Within DFT-r2SCAN, rhombohedral Zr₃Ru₄Sb (R-3m, No. 166) is found to have a unscreened plasma energy of free electrons of 2.43 eV, a lowest plasmon of 13.80 eV, a sunlight absorbed by an opaque piece of 48 %, a daylight through a 10 nm film of 18 %, a width of hyperbolic range of 0.00 eV and a mean interband ε2 from 800 to 2500 nm of 16.
Within DFT-r2SCAN, the 4H-SiC (0001)–CaGe interface is found to have an interface energy of 1.96 J/m².
monoclinic Ba₂CaP₂ (P2₁/c, No. 14) was studied in r2SCAN+rVV10, where its shear modulus equals 14.8 GPa, its Young's modulus equals 39.0 GPa, its Poisson ratio equals 0.32, its density equals 3.78 g/cm³, its hydrostatic bulk modulus equals 35.9 GPa and its universal anisotropy index equals 0.42.
Within DFT-r2SCAN, CaZrPt2As2 (P63/mmc) is found to have a formation energy of -1.14 eV per atom.
Within DFT-r2SCAN, the (0001) surface of GaNbSi2N4 (P-6m2) is found to have a surface energy of 0.31 J/m².
cubic Zr₆Ru₇Al₁₆ (Fm-3m, No. 225) was studied in DFT-r2SCAN, where its electrons per atom (filled shells, Zr 4d) equals 3.0, its band centre from the Fermi level (filled shells, Zr 4d) equals -1.98 eV, its electrons per atom (filled shells, Ru 4d) equals 7.6, its band centre from the Fermi level (filled shells, Ru 4d) equals -2.51 eV, its electrons per atom (filled shells, Al 3p) equals 2.1 and its band centre from the Fermi level (filled shells, Al 3p) equals -3.55 eV.
monoclinic Ti₄W₂Ge₃C₃ (C2/c, No. 15) was studied in DFT-r2SCAN, where its states at the Fermi level equals 0.48 per eV per atom.
tetragonal CaZnF₄ (I4₁/amd, No. 141) was studied in DFT-r2SCAN, where its distance to the next valence band equals 0.00 eV.
monoclinic Sc₈Ag₂In (C2/m, No. 12) was studied in DFT-r2SCAN, where its plasma frequency equals 1.37 eV, its rms Fermi velocity equals 1.51 ×10⁵ m/s, its resistivity times mean free path equals 43.0 ×10⁻¹⁶ Ω m², its lowest plasma frequency equals 1.13 eV, its highest plasma frequency equals 1.67 eV and its resistivity times mean free path along best axis equals 32.5 ×10⁻¹⁶ Ω m².
Within DFT-HSE06, hexagonal LiBaAs (P6₃/mmc, No. 194) is found to have a theoretical least direct gap of 1.54 eV and a theoretical band gap with spin-orbit coupling of 1.44 eV.
A neutral vacant aluminum site (Va(Al)) in orthorhombic LaTi₂AlO₆ (Pmc2₁, No. 26) (40-atom cell) was studied in DFT (LDA), where its density of states within about 0.4 eV of the Fermi level equals 0.423 states/eV per atom.
Within r2SCAN+U, orthorhombic MgMo₂O₅ (Cmcm, No. 63) is found to have an electron mass (along a) of 1.4 m_e, an electron mass (along c) of 10 m_e and an electron mass (along b) of 35 m_e.
ScPt7P2 (I4/mmm) was studied in DFT-r2SCAN, where its elastic constant (C11) equals 300 GPa, its elastic constant (C12) equals 205 GPa, its elastic constant (C13) equals 179 GPa, its elastic constant (C33) equals 267 GPa, its elastic constant (C44) equals 58.7 GPa and its elastic constant (C66) equals 120 GPa.
Within r2SCAN+U, V2O4(OH) (C2/m) is found to have an electron mass (along b) of 0.55 m_e, an electron mass (at 3° from a) of 6.0 m_e and an electron mass (at 3° from the normal to the ab plane) of 23 m_e.
Within r2SCAN + spin-orbit coupling, holes in NaZn4As3 (R-3m) (remark: The undoped crystal's own electrons and holes change the coefficient by 10 μV/K or more up to 10¹⁹ per cm³ at 600 K and up to 10²⁰ at 900 K, and the second set's often at heavier doping and lower temperature too. Those values, of which some even have their sign reversed, hang on the gap, and on giving electrons and holes the same relaxation time. r2SCAN usually makes a gap too narrow. HSE06 gives these bands a gap of 0.66 eV) is found to have a highest power factor over relaxation time (with a coefficient of at least 100 microvolt per K, 300 K) of 3.3 ×10¹⁰ W/(m K² s) and a highest power factor over relaxation time (with a coefficient of at least 100 microvolt per K, 900 K) of 26 ×10¹⁰ W/(m K² s).
C2/c LiTa3O8(110) on I4/mcm Ba3SiO5(112) was studied in r2SCAN+rVV10, where its work of separation equals 0.99 J/m², its shortest distance across equals 1.80 Å and its interface dipole equals 1.24 eV.
Within DFT-r2SCAN, cubic TmPt₃ (Pm-3m, No. 221) is found to have a states at the Fermi level per eV per atom of its element (Tm 5d) of 0.24 and a states at the Fermi level per eV per atom of its element (Pt 5d) of 0.77.
tetragonal Y₂Ge₂O₇ was studied in DFT-r2SCAN, where its density equals 5.02 g/cm³, its energy above competing phases equals 8 meV/atom and its cohesive energy equals 6.11 eV/atom.
Negative charge carriers (e⁻) in orthorhombic YMgScS₄ (Imma, No. 74) was studied in r2SCAN + spin-orbit coupling, where its Seebeck coefficient at 900 K (doping 1e+18 per cm³) equals -620 μV/K, its Seebeck coefficient at 900 K (doping 1e+19 per cm³) equals -423 μV/K, its Seebeck coefficient at 900 K (doping 1e+20 per cm³) equals -244 μV/K and its Seebeck coefficient at 900 K (doping 1e+21 per cm³) equals -122 μV/K.
Nb6PdPt (I4/mmm) was studied in DFT-r2SCAN, where its mean Bader basin volume (Nb) equals 16.1 Å³, its mean Bader basin volume (Pd) equals 19.2 Å³ and its mean Bader basin volume (Pt) equals 22.5 Å³.
EuBeH4 (Pnma) was studied in DFT-r2SCAN, where its quadrupole coupling size (Be) equals 0.191 MHz and its highest NQR line (Be) equals 0.097 MHz.
Within DFT-r2SCAN, alpha-YSF (P4/nmm) is found to have a shear modulus of 60.9 GPa, a Young's modulus of 155 GPa, a Poisson ratio of 0.27, a density of 4.78 g/cm³, a hydrostatic bulk modulus of 114 GPa and a universal anisotropy index of 0.11. In experiments on it, the density is 4.79 g/cm³ (tetragonal PbFCl type, X-ray density).
Within DFT-r2SCAN, hexagonal Zr₄C₂BiP (P-6m2, No. 187) is found to have a resistivity times mean free path along worst axis of 74.8 ×10⁻¹⁶ Ω m².
orthorhombic MnSe₂ (Cmce, No. 64) was studied in r2SCAN+rVV10, where its electrons per atom (filled shells, Mn 3d) equals 5.3, its band centre from the Fermi level (filled shells, Mn 3d) equals -3.68 eV, its electrons per atom (filled shells, Se 4p) equals 4.5 and its band centre from the Fermi level (filled shells, Se 4p) equals -3.24 eV.